First-principles data

We ran BEEF-vdW on Fe6MnPdB4 [Amm2] and found that its calculated band-gap energy is 0.00 eV.
When KInC2O6 [No. 148] is calculated with r2SCAN, the static εr is 6.9.
When S 2p core electrons in chalcopyrite CuAlS2 (reference: 2H-TaS2, in space group 194) is calculated with r2SCAN, the core-level-to-VBM binding energy difference is 162.28 eV, the core-level ΔEb is 1.47 eV, the initial-state core-level shift is 0.56 eV and the final-state contribution to the core-level shift is 0.91 eV.
When ZnInGaSe4 [I-4] is calculated with r²SCAN+rVV10 and r²SCAN (remark: signs depend on the cell's orientation), the piezoelectric constant e14 is 0.15 C/m², the piezoelectric constant e15 is 0.02 C/m², the piezoelectric constant e31 is 0.00 C/m² and the piezoelectric constant e36 is 0.17 C/m².
We ran r2SCAN on KBrF6 [R-3m] and found that its V/N is 15.1 Å³/atom.
We ran r2SCAN on W5Si2 [No. 129] and found that its V/N is 14.8 Å³/atom.
We ran r²SCAN+U+rVV10 shifted to the HSE06 gap on Cs2CrI2Cl2 [No. 64] and found that its photon energy at which the direct absorption coefficient reaches 1 μm⁻¹ is 3.33 eV, its calculated optical absorption onset relative to Eg is 0.00 eV, its photon energy at which the direct absorption coefficient reaches 10 μm⁻¹ is 3.38 eV, its α_direct at λ = 589 nm is 0.00 per μm and its limiting efficiency of a 0.5-micrometre-thick solar cell based on the direct absorption spectrum is 2.1 %.
When YMn2CP [Cmcm] is calculated with r2SCAN, the Vzz(Y) is 8.82 ×10²¹ V/m², the asymmetry parameter η of the Y EFG tensor is 0.16, the Vzz(Mn) is -4.16 ×10²¹ V/m², the asymmetry parameter η of the Mn EFG tensor is 0.83, the magnitude of CQ(Mn) is 33.2 MHz and the highest zero-field quadrupole resonance frequency of the Mn nuclei is 9.04 MHz.
When Ba(AsF3)(AsF6)2 [No. 19] is calculated with r2SCAN, the electron density-of-states effective mass is 3.7 m_0, the effective density of states in the conduction band at room temperature is 1.7e+20 per cm³, the energy of the next conduction band above the lowest one is 0.00 eV, the effective mass of holes is 12 m_0, the hole density-of-states effective mass is 11 m_0 and the effective density of states for holes at room temperature is 8.8e+20 per cm³.
When KGdPo2 [No. 166] is calculated with r²SCAN+rVV10, the magnetization M is 0.00 μB/atom.
When Nb4Au [No. 69] is calculated with r2SCAN, the number of electrons in occupied 4d states per Nb atom is 4.3, the Nb 4d-band center vs. EF (occupied states) is -1.73 eV, the number of electrons in occupied 5d states per Au atom is 9.6 and the Au 5d-band center vs. EF (occupied states) is -5.18 eV.
We ran r²SCAN+rVV10 on Cu5PdCl12 [No. 2] and found that its nearest-neighbour Cu–Cl distance is 2.26 angstrom and its nearest-neighbour Pd–Cl distance is 2.31 angstrom.
We ran r2SCAN on 4H-Ge ((11-20) biaxial strain, ε = +3.6%) and found that its lowest optical phonon frequency at Γ (imaginary shown as negative) is 52.20 cm⁻¹.
When Bi_Mg in orthorhombic MgGeN2 [No. 33] (1 in every 8 substituted) is calculated with HSE06, the lattice constant a is 5.533 angstrom, the unit-cell edge length b is 6.703 angstrom, the lattice parameter c is 5.249 angstrom, the average bond length at the dopant site (4 nearest neighbors) is 2.448 angstrom and the change in average atomic volume is 4.032 %.
When C4H6N2O6 [No. 2] is calculated with r²SCAN+rVV10, the energy above the convex hull is 121 meV/atom, the cohesive energy of the solid is 4.78 eV per atom and the density ρ is 1.90 g/cc.
We ran r2SCAN on Ba2Rh2Al [R-3m] and found that its V/N is 32.7 Å³/atom.
When Fe_i⁰ in Na4FeO3 [No. 9] (supercell of 48 atoms) is calculated with TM (remark: doubtful: the run may have ended in a false, metastable or unconverged electronic or spin state), the total magnetic moment per cell is 22 Bohr magnetons.
When cubic vacancy-ordered double perovskite Rb2TeI6 is calculated with r²SCAN+rVV10, the shear modulus of elasticity is 7 GPa and the tensile modulus is 18 GPa.
When Ag2HgCdF8 [F222] is calculated with r2SCAN, the c-axis hole effective mass is 3.4 m_0, the a-axis hole mass mh,a is 3.9 m_0 and the b-axis hole mass mh,b is 25 m_0.
We ran PBEsol on FePdPt2 [No. 123] (uniaxial [110] strain of +1.5%, laterally clamped) (remark: doubtful) and found that its spin polarisation of the electronic states near the Fermi level is -43.70 %.
We ran r2SCAN on TiSnBi [No. 70] and found that its DOS at EF with SOC is 0.50 per eV per atom.
We ran r²SCAN with spin–orbit coupling on valence-band holes in MgWO4 [No. 13] and found that its thermoelectric power at 600 K and a carrier density of 1e+18 cm⁻³ is 755 μV K⁻¹, its thermoelectric power at 600 K and a carrier density of 1e+19 cm⁻³ is 557 μV K⁻¹, its thermoelectric power at 600 K and a carrier density of 1e+20 cm⁻³ is 363 μV K⁻¹ and its thermoelectric power at 600 K and a carrier density of 1e+21 cm⁻³ is 191 μV K⁻¹.
When V6ON5 [No. 139] is calculated with PBEsol, the near-Fermi-level density of states (DOS, window half-width ≈ 0.4 eV) is 0.752 states/eV per atom.
When NaO2Cl [No. 15] (+1% uniaxial deformation along [001]) is calculated with r2SCAN, the V/N is 14.8 Å³/atom.